UIn3 (AuCu3 type, Pm-3m, 4 atoms per cell) by measurement -> unit cell volume 98 Å³